Formula & Space group & Functional & Result \\
\hline
Pd3RhGe4 & Pm & r2SCAN meta-GGA & volume of the unit cell (Z = 1) 126.6 Å³ \\
thallium vanadium sulfide (Tl3VS4) & I-43m & PET-OMat-S (machine-learned potential) & volume of the unit cell 453.9 Å³; number of atoms in the cell 16; volume per atom 28.37 Å³ \\